1. monoclinic Bi₂CaO₅ in No. 14: r²SCAN with spin–orbit coupling electronic band gap at the r2SCAN+SOC level 1.37 eV
2. SnGe4 in C2/m: DFT-r2SCAN lattice parameter along the a axis 7.155 Å, b-axis lattice constant 4.136 Å, cell parameter along the c axis 17.24 Å
3. monoclinic MoV₆ in No. 12: DFT-r2SCAN elastic modulus c44 35.2 GPa, elastic modulus c55 58.8 GPa, elastic modulus c66 73.8 GPa, elastic modulus c15 -6.2 GPa, elastic modulus c25 -11.8 GPa, elastic modulus c35 24.5 GPa
4. rhombohedral InSiTe in No. 166, Se on the Te site, under the most favorable growth conditions for the defect: r²SCAN+rVV10 with HSE06 band edges (remark: Its formation energy is below zero at every Fermi level, so either the crystal takes up this defect in bulk, or a competing phase that would limit it isn't listed) formation energy in the 0 charge state with the Fermi level at the valence band maximum -0.17 eV